First-principles data

Within r²SCAN, YThNi4 (space group P4/nmm) is found to have a unit cell volume (Z = 2) of 204.2 Å³.
Within PBE, K$_{2}$WBrCl$_{5}$ (space group I4mm, #107) is found to have a unit cell volume (Z = 2) of 509.4 Å³ and a volume per atom of 28.30 Å³.